DFT results

lead bismuth vanadium oxide Pb3BiV3O12 (space group Cc, monoclinic); optB88-vdW; formation energy from the elements -2.14 eV atom⁻¹
Rh-Pt-Cu compound RhPt6Cu (space group P4/mmm, tetragonal); r2SCAN; net magnetization 0.30 μB per atom
Zn4SSe3 (space group P3m1, trigonal), ε_biax = -0.5% in the (0001) plane; GW (G0W0@HSE06); calculated bandgap 3.05 eV
lanthanum iron boride LaFe12B6 (space group R-3m, rhombohedral); r2SCAN; relative change in magnetic moment per unit volumetric strain, (dM/M)/(dV/V) 1.13; hydrostatic bulk modulus 160 GPa
Sc-Rh-Al compound Sc6RhAl2 (space group P-62m, hexagonal); r2SCAN; scandium 3d density of states at the Fermi energy per eV per scandium atom 0.81; rhodium 4d density of states at the Fermi energy per eV per rhodium atom 0.22; aluminum 3p density of states at the Fermi energy per eV per aluminum atom 0.39
WSe3O12 (space group C2), -1% uniaxial strain along [001]; PET-MAD-S 1.6 (machine-learned potential); elastic strain energy 0.854 meV per atom; axial stress under uniaxial loading (tensile positive) -2.781 GPa
gold copper titanium sulfide Au2Cu2TiS4 (space group I-42m, tetragonal); HSE06; calculated bandgap 1.90 eV
barium tantalum oxide Ba5Ta2O10 (space group Cmc21, orthorhombic); r2SCANh; high-frequency dielectric constant ε_∞ 3.78; minimum optical phonon frequency at q = 0 -74 cm⁻¹; highest zone-centre phonon wavenumber with the longitudinal-optical (LO) correction 816 cm⁻¹
Li4FeNbSi2O9(O2) (space group Pm, monoclinic); r2SCAN; max. atomic moment 3.77 μ_B; saturation magnetic polarisation J_s 0.00 T; energy advantage of parallel spin alignment over the best alternative arrangement -67.9 meV per magnetic atom
Sr-Pt-Zn compound SrPtZn2 (space group R-3m, rhombohedral); r2SCAN; unscreened Drude ħω_p 5.34 eV; unscreened plasma energy (minimum over polarisation directions) 2.62 eV; lowest plasmon energy 4.34 eV; width of the transparent region above the plasmon frequency 0.00 eV; plasmonic quality factor −ε_1/ε_2 at 633 nm 0.80; total solar absorptance of an opaque surface 38 %
thorium osmium bromide Th4Os2Br3 (space group P-3m1, trigonal); vdW-DF-cx; net magnetization 0.00 μB per atom
PtGeSe (space group Pca21, orthorhombic), N substituting for Se (N_Se); r2SCAN with HSE06 band edges; ZPL (e⁻ capture at q = 0) 0.44 eV; lattice reorganization energy λ (e⁻ capture, initial q = 0) 0.45 eV; mean phonon energy E_ph for capture of an electron by the 0 charge state 24 meV; lower limit of the Huang-Rhys parameter for electron capture at q = 0 18.6; classical energy barrier to non-radiative electron capture by the defect in charge state 0 0.00 eV
silver iridium fluoride Ag3IrF7 (space group Cm, monoclinic); r2SCAN shifted to the HSE06 gap; calculated energy difference ΔE (absorption onset minus band gap) 0.09 eV; direct optical absorption onset E_onset at 10 μm⁻¹ 2.06 eV; 589 nm absorption coefficient due to k-conserving transitions 14 per μm; ideal solar cell efficiency for a 0.5 μm thick absorber with direct absorption only 25.0 %
GeNb2O6 (space group Cc, monoclinic), F substituting for O (F_O), on the 4a site, fractional coordinates 0.06, 0.08, 0.29; HSE06 (remark: further charges may be stable); E(+/0) - E_VBM 2.27 eV; E_CBM - E(+/0) 0.42 eV
Ca3Nd3Cu3AlO12 (space group P4/nmm, tetragonal); r2SCAN (remark: 4f levels left out); calculated bandgap 0.35 eV
CaAl2Si2O7(OH)2·H2O (space group Cmcm, orthorhombic); r2SCAN; electron effective mass along c 0.46 m_e; conduction-band effective mass along b 0.47 m_e; electron effective mass m_e* along the a direction 0.47 m_e